compound, symmetry, theory, result
RbTbCdTe3, Cmcm, r²SCAN+rVV10, Bader volume averaged over Rb sites 29.3 Å^3; Bader volume averaged over Tb sites 18.4 Å^3; Bader volume averaged over Cd sites 22.1 Å^3; Bader volume averaged over Te sites 47.1 Å^3
rock-salt SnTe, -, r²SCAN+rVV10, Bader volume averaged over Sn sites 25.8 Å^3; Bader volume averaged over Te sites 37.6 Å^3
η6-Cu₅Sn₄, -, r2SCAN, Bader volume averaged over Cu sites 13.8 Å^3; Bader volume averaged over Sn sites 22.1 Å^3
Ba₂MgZn₄Ge₃, "P4̄m2, No. 115", r2SCAN, Bader volume averaged over Ba sites 26.0 Å^3; Bader volume averaged over Mg sites 8.8 Å^3; Bader volume averaged over Zn sites 20.3 Å^3; Bader volume averaged over Ge sites 26.6 Å^3
Sr₃Pd₈Pt, "R3̄m, No. 166", r2SCAN, Bader volume averaged over Sr sites 17.5 Å^3; Bader volume averaged over Pd sites 19.5 Å^3; Bader volume averaged over Pt sites 22.9 Å^3
NaCaAs, F-43m, r²SCAN+rVV10, Bader volume averaged over Na sites 10.2 Å^3; Bader volume averaged over Ca sites 16.8 Å^3; Bader volume averaged over As sites 54.9 Å^3
LiAlPo₂, "I4̄2d, No. 122", r²SCAN+rVV10, Bader volume averaged over Li sites 4.2 Å^3; Bader volume averaged over Al sites 10.6 Å^3; Bader volume averaged over Po sites 57.7 Å^3
orthorhombic OsB₂, -, r2SCAN, Bader volume averaged over Os sites 14.0 Å^3; Bader volume averaged over B sites 6.7 Å^3
tetragonal CeNbO₄, -, r²SCAN+U, Bader volume averaged over Ce sites 16.8 Å^3; Bader volume averaged over Nb sites 10.2 Å^3; Bader volume averaged over O sites 14.0 Å^3
CaMn₄P₁₂, "Im3̄, No. 204", r2SCAN, Bader volume averaged over Ca sites 12.4 Å^3; Bader volume averaged over Mn sites 10.3 Å^3; Bader volume averaged over P sites 16.6 Å^3
SrPd₄Si, "Pmma, No. 51", r2SCAN, Bader volume averaged over Sr sites 17.9 Å^3; Bader volume averaged over Pd sites 19.7 Å^3; Bader volume averaged over Si sites 11.5 Å^3
NaAgCu₂Cl₄, "I4̄2m, No. 121", r2SCAN, Bader volume averaged over Na sites 10.1 Å^3; Bader volume averaged over Ag sites 24.9 Å^3; Bader volume averaged over Cu sites 15.4 Å^3; Bader volume averaged over Cl sites 29.7 Å^3